Calculated properties

- GaIn₃SSeTe₂ [No. 8]: HSE06+D3(BJ) unit cell volume (16 atoms) 473.0 Å³, volume per atom 29.56 Å³